Calculated properties

| crystal | symmetry | case | expt. | method | result |
|---|---|---|---|---|---|
| Pa2F9 | I-43m | - | - | r2SCAN | theoretical band gap with SOC 0.00 eV |
| Pt2NiSi3 | R3m | -3% biaxial strain in the (11-20) plane | - | r2SCAN | cell volume per atom 15.1 A^3/atom |
| substitutional Se on Ge or Si sites at the Ge/Si(110) interface | - | 1.59×10¹⁴ atoms/cm² | - | r2SCAN | E(Si site, interior of Si) − E(main interface site) 0.08 eV; energy on the substitutional site in the fifth atomic layer of Si relative to the main interface site 0.09 eV; energy difference ΔE (substitutional site in the 3rd Si atomic plane minus main interfacial site) 0.09 eV; energy change on moving the impurity from the main interface site to a substitutional site in the second atomic layer of Si 0.12 eV; E(Si site, 1st atomic layer of Si) − E(main interface site) 0.14 eV; E(Ge site, 1st atomic layer of Ge) − E(main interface site) 0.03 eV |
| Rb2PtS2 | Immm | (010) surface, ending in S over Rb2Pt | - | r²SCAN+rVV10 | offset of occupied surface levels above the VB edge 0.70 eV; mean of the two principal surface stresses (tension positive) -0.3 N/m |
| GeS2 | Ibam | - | GeS2 (phase not stated): band gap = 3.4 eV | PBEsol | theoretical bandgap energy 1.75 eV |
| Cu8Ga2Si | C2/m | - | - | r2SCAN | R at λ = 450 nm 56 %; R at λ = 550 nm 61 %; R at λ = 633 nm 68 %; R at λ = 650 nm 70 % |
| Sn6Co4Ba | I-42m | - | - | r2SCAN | magnetization 0.11 T; electron spin polarisation at εF 99 % |
| PtRhScLi | F-43m | in the unit cell of MgScRhPt | - | PBEsol+DMFT | highest long-lived on-site d-electron moment in the paramagnetic (PM) phase 0.040 Bohr magnetons; maximum equal-time d-shell moment 1.122 Bohr magnetons; quasiparticle mass enhancement 1.049 |